Computed values

At the r2SCAN level, Sc3Mg3Pd2Au in P-62m shows a shear modulus μ of 13.2 GPa, a Young's modulus of 37.7 GPa, a negative ratio of transverse to axial strain of 0.43, a ρ<sub>calc</sub> of 5.84 g/cc, a bulk modulus of elasticity of 85.8 GPa and an A^U of 2.8.
According to r2SCAN, Ca<sub>3</sub>Ni<sub>7</sub>B<sub>2</sub> in R-3m has a shear modulus μ of 59.4 GPa, a Young's modulus of 152 GPa, a negative ratio of transverse to axial strain of 0.28, a ρ<sub>calc</sub> of 5.79 g/cc, a bulk modulus of elasticity of 114 GPa and an A^U of 0.21.
At the r2SCAN level, NbRuPtZn in I-4m2 shows a shear modulus μ of 81.9 GPa, a Young's modulus of 220 GPa, a negative ratio of transverse to axial strain of 0.34, a ρ<sub>calc</sub> of 12.6 g/cc, a bulk modulus of elasticity of 233 GPa and an A^U of 1.4.
According to r2SCAN, YP<sub>3</sub>O<sub>9</sub> in Cc has a shear modulus μ of 27 GPa and a Young's modulus of 65 GPa.
According to r2SCAN, beta-Ta<sub>3</sub>Ge has a shear modulus μ of 83 GPa and a Young's modulus of 220 GPa.
According to r²SCAN+rVV10, MgZnTe<sub>2</sub> in I-42d has a shear modulus μ of 18 GPa and a Young's modulus of 47 GPa.
According to r2SCAN, Cu<sub>2</sub>HfIn in P6<sub>3</sub>/mmc has a shear modulus μ of 62.3 GPa, a Young's modulus of 162 GPa, a negative ratio of transverse to axial strain of 0.30, a ρ<sub>calc</sub> of 10.6 g/cc, a bulk modulus of elasticity of 134 GPa and an A^U of 0.07.
At the r2SCAN level, PbC<sub>4</sub>NH<sub>5</sub>S<sub>2</sub> in P-1 shows a shear modulus μ of 9.6 GPa, a Young's modulus of 23.6 GPa, a negative ratio of transverse to axial strain of 0.23, a ρ<sub>calc</sub> of 3.29 g/cc, a bulk modulus of elasticity of 10.4 GPa and an A^U of 5.6.
According to r2SCAN, PtAuF<sub>6</sub> in P-1 has a shear modulus μ of 12.0 GPa, a Young's modulus of 32.5 GPa, a negative ratio of transverse to axial strain of 0.35, a ρ<sub>calc</sub> of 7.55 g/cc, a bulk modulus of elasticity of 33.6 GPa and an A^U of 7.0.
At the r²SCAN+rVV10 level, La<sub>6</sub>SiP<sub>2</sub>S<sub>3</sub> in C2/m shows a shear modulus μ of 45.1 GPa, a Young's modulus of 113 GPa, a negative ratio of transverse to axial strain of 0.26, a ρ<sub>calc</sub> of 5.23 g/cc, a bulk modulus of elasticity of 77.4 GPa and an A^U of 1.1.
According to r²SCAN+rVV10, UZrC2 in R-3m has a shear modulus μ of 119 GPa and a Young's modulus of 286 GPa.
At the r2SCAN level, Ta3W3Re2C5N3 in Pmm2 shows a shear modulus μ of 283 GPa and a Young's modulus of 684 GPa.